Computed values

When Ti2Si3C5 in R3m is calculated with SevenNet-l3i5+D3(BJ) (machine-learned potential), the conventional cell volume (hexagonal axes) is 335.5 Å³ and the number of formula units Z is 3.